{"formula": "Li12Fe16SiO32", "sg": "#215", "xc": "r2SCAN+U", "formation enthalpy [eV/atom]": -1.91}
{"formula": "ordered Ba0.5Ca1.5Zn", "sg": "#99", "xc": "PET-OMat-S (machine-learned potential)", "formation enthalpy [eV/atom]": -0.15}
{"formula": "Ba2BiVO6", "sg": "Cmc21", "xc": "r2SCANh", "formation enthalpy [eV/atom]": -2.64}
{"formula": "K2NaThF8", "sg": "#47", "xc": "r2SCAN meta-GGA", "formation enthalpy [eV/atom]": -3.38}